With DFT (r2SCAN), we obtain for Ga3AlN4 (Pm) an electron Frohlich coupling of 0.518, an electron polaron binding of 50 meV, an electron polaron mass of 0.25 m_e, a hole Frohlich coupling of 1.41, a hole polaron binding of 137 meV and a hole polaron mass of 2.1 m_e. With r2SCAN with spin–orbit coupling, we obtain for CrNaCl4 (C2/c, No. 15) a magnetic anisotropy constant of 0.014 MJ/m³ and a spin magnetisation of 0.25 T.